Calculated properties

## tetragonal Hg2NiCo (P4/mmm)
r²SCAN results
remark: not the ground state
lowest optical phonon at the zone centre (negative if imaginary): 75.37 cm⁻¹

## trigonal GaCs2AgF6 (P-3m1), on the lattice of AgTl2GaF6
r²SCAN results
lowest optical phonon at the zone centre (negative if imaginary): 39.07 cm⁻¹
mean electronic relative permittivity: 2.339
long-wavelength refractive index (mean over directions): 1.529
birefringence (extraordinary less ordinary index): 0.030

## orthorhombic AlWO4 (Cmmm)
r²SCAN results
lowest optical phonon at the zone centre (negative if imaginary): 159.9 cm⁻¹

## tetragonal RbGeO (I4/mmm)
MACE-MPA-0 (machine-learned potential) results
remark: doubtful: it relaxed to a cell whose proportions differ from the given one's by over 8%
lowest optical phonon at the zone centre (negative if imaginary): -57.29 cm⁻¹

## Cu3Au-type Ir3Hf, at 2 GPa
GGA-PBEsol results
lowest optical phonon at the zone centre (negative if imaginary): 136.3 cm⁻¹

## Hf2GaB6 (P6/mmm)
MACE-MPA-0 (machine-learned potential) results
lowest optical phonon at the zone centre (negative if imaginary): 115.4 cm⁻¹

## tetragonal Co2CaSiSb (I4mm), +1.2% biaxial strain in the (001) plane
MACE-MPA-0 (machine-learned potential) results
lowest optical phonon at the zone centre (negative if imaginary): 124.4 cm⁻¹

## monoclinic CH5NO2 (Pc)
PET-MAD-S 1.6+D3(BJ) (machine-learned potential) results
lowest optical phonon at the zone centre (negative if imaginary): 53.60 cm⁻¹